triclinic SeS$_{7}$ (P1, #1); HSE03 (remark: doubtful); hole conductivity effective mass (directional harmonic mean) 1.155 m₀
cubic cesium nickel fluoride Cs$_{2}$NiF$_{6}$ (Fm$\bar{3}$m, #225); DFT (r2SCAN); hole conductivity effective mass (directional harmonic mean) 4.191 m₀
orthorhombic ordered GaSe$_{0.75}$S$_{0.25}$ (Pmc2$_{1}$, #26); r2SCAN+D4; hole conductivity effective mass (directional harmonic mean) 0.374 m₀
tetragonal ordered Al$_{0.8}$Ga$_{0.2}$As (I$\bar{4}$, #82); vdW-DF3-opt1; hole conductivity effective mass (directional harmonic mean) 0.200 m₀
PbZn4S3Se2 (I-4m2); DFT (PBEsol) (remark: doubtful); hole conductivity effective mass (directional harmonic mean) 0.902 m₀
orthorhombic ordered MgSe$_{0.125}$Te$_{0.875}$ (Fmm2, #42), +1.5% biaxial strain in the (100) plane, other dimensions held; DFT (PBEsol); hole conductivity effective mass (directional harmonic mean) 0.724 m₀; strain energy 3.694 meV per atom; mean in-plane stress (negative in compression) 1.210 GPa
tetragonal magnesium thallium cadmium fluoride MgTl$_{2}$CdF$_{6}$ (P4/mmm, #123), at 3 GPa; DFT (LDA) (remark: doubtful); hole conductivity effective mass (directional harmonic mean) 0.869 m₀
La3Si2CO9F3 (Amm2); DFT (r2SCAN) (remark: doubtful); hole conductivity effective mass (directional harmonic mean) 7.447 m₀
tetragonal indium gallium arsenide In$_{2}$Ga$_{5}$As$_{7}$ (I$\bar{4}$m2, #119); DFT (r2SCAN); hole conductivity effective mass (directional harmonic mean) 0.087 m₀
BaGe3Te4 (Pm), +1.5% biaxial strain in the (100) plane; GLLB-SC; hole conductivity effective mass (directional harmonic mean) 0.521 m₀
cubic Xe (Im$\bar{3}$m, #229); PBEsol+D3(BJ) (remark: doubtful); hole conductivity effective mass (directional harmonic mean) 1.252 m₀
tetragonal magnesium cadmium zinc sulfide Mg$_{2}$CdZn$_{2}$S$_{5}$ (I$\bar{4}$m2, #119); DFT (r2SCAN); hole conductivity effective mass (directional harmonic mean) 0.638 m₀